DFT results

With MEAM (force field), we obtain for fct CoPt (uniaxial [001] strain of +2%) an energy relative to the unstrained structure of 2.417 meV per atom and a uniaxial stress (+ tensile, − compressive) of 2.897 GPa.

With HSE06 with spin–orbit coupling, we obtain for free holes in SnTe₂S₆ in No. 12 a S at carrier concentration 1e+18 cm⁻³ and T = 600 K of 723 uV/K, a S at carrier concentration 1e+19 cm⁻³ and T = 600 K of 524 uV/K, a S at carrier concentration 1e+20 cm⁻³ and T = 600 K of 326 uV/K and a S at carrier concentration 1e+21 cm⁻³ and T = 600 K of 134 uV/K.

Calculations on B₃O₃N in No. 8 with HSE yield a computed minimum vertical gap between the valence and conduction bands of 7.28 eV.

Calculations on Co₆InGe in No. 123 with r²SCAN yield a net magnetization of 1.2 Bohr magnetons per atom.